First-principles data

compound, symmetry, method, result
ZnSc4N3, "P63/mmc, hexagonal", DFT (r2SCAN), unit cell volume 217.3 Å³; number of atoms in the cell 16
CrTa4NbB6, P2/m, MACE-MPA-0 (machine-learned potential), cell volume V (Z = 1) 139.6 Å³; volume per atom 11.63 Å³
KLiTaNbO6, "R3, rhombohedral", SevenNet-0+D3(BJ) (machine-learned potential), conventional cell volume (hexagonal axes) 375.3 Å³; number of formula units Z 3
BiSbAs2O10, P-1, DFT-PBE, unit cell volume (14 atoms) 206.6 Å³